Computed values

HSE06 hybrid DFT gives CsRbAg2ZrTe4 in P2 a theoretical largest energy gap near the Fermi level of 2.053 eV and a theoretical gap between the highest occupied and lowest unoccupied levels of 2.053 eV.